Calculations on Cs4SnPb3Sb4 (space group #156) with HSE06 hybrid DFT yield a volume of the unit cell of 515.7 Å³ and a number of atoms in the cell of 12. Calculations on La2NbAg (space group #2) with r2SCAN meta-GGA yield a volume of the unit cell (56 atoms) of 1577 Å³.